DFT results

Compound & Symmetry & Case & Functional & Remark & Result \\
\hline
ZrSe3 & Cmcm & electrons & r²SCAN + SOC & The undoped crystal's own electrons and holes change the coefficient by 10 μV/K or more up to 10¹⁸ per cm³ at 600 K and up to 10¹⁹ at 900 K, and the second set's often at heavier doping and lower temperature too. Those values hang on the gap, and on giving electrons and holes the same relaxation time. r2SCAN usually makes a gap too narrow & maximum power factor divided by relaxation time at room temperature 22 ×10¹⁰ W/(m K² s); maximum power factor divided by relaxation time at 600 K 53 ×10¹⁰ W/(m K² s); maximum power factor divided by relaxation time at 900 K 100 ×10¹⁰ W/(m K² s) \\
L12 PtPd3 & Pm-3m & - & DFT (LDA) & - & lowest optical-branch frequency at the BZ center (negative for an imaginary mode) 143.7 cm⁻¹ \\
calcium germanide Ca3Ge4 & P6_3/m & aluminum substitutional on germanium (Al_Ge), 6h site at (0.37, 0.06, 0.25) & r²SCAN with HSE06 band edges & - & zero-phonon line for hole capture in charge state -1 0.42 eV; lattice reorganization energy λ (h⁺ capture, initial q = -1) 0.07 eV; peak photon energy emitted if hole capture by the -1 charge state is radiative 0.35 eV; FWHM at room temperature of the luminescence from hole capture by a centre of charge -1 0.14 eV \\
lithium ytterbium telluride LiYbTe2 & Fd-3m & - & DFT (PBEsol) & - & aggregate shear-wave velocity VS 1.901 km s⁻¹; θD from elastic constants 209.8 K \\